Formula & Symmetry & Functional & Result \\
\hline
CuPtAsSe2 & Cmc21 & r2SCAN & E above hull 0.0 meV per atom; cohesive energy (E$_{coh}$) 3.91 eV/atom; electronic density of states at the Fermi level N(E$_F$) 0.10 per eV per atom; bare linear specific-heat coefficient γ$_b$ 1.15 mJ/(mol K²); volumetric mass density 8.38 g/cm^3; ΔE$_f$ with SOC -0.405 eV/atom \\
orthorhombic Ba$_2$VS$_3$F$_2$ & No. 62 & r2SCAN & vibrational entropy at 50 K 28.8 J/(mol K); vibrational entropy at 100 K 88.0 J/(mol K); vibrational entropy at 200 K 188.0 J/(mol K); vibrational entropy at 298 K 257.6 J/(mol K); vibrational entropy at 600 K 390.4 J/(mol K); vibrational entropy at 1000 K 490.4 J/(mol K) \\
orthorhombic HfCo$_6$Al$_5$ & No. 65 & r2SCAN & E above hull 42 meV per atom; cohesive energy (E$_{coh}$) 4.89 eV/atom; electronic density of states at the Fermi level N(E$_F$) 0.24 per eV per atom; bare linear specific-heat coefficient γ$_b$ 6.8 mJ/(mol K²); volumetric mass density 7.57 g/cm^3; ΔE$_f$ with SOC -0.504 eV/atom \\
orthorhombic Ca$_2$Cu$_5$Si$_3$ & No. 72 & r2SCAN & E above hull 45 meV per atom; cohesive energy (E$_{coh}$) 4.08 eV/atom; electronic density of states at the Fermi level N(E$_F$) 0.36 per eV per atom; bare linear specific-heat coefficient γ$_b$ 8.5 mJ/(mol K²); volumetric mass density 5.00 g/cm^3 \\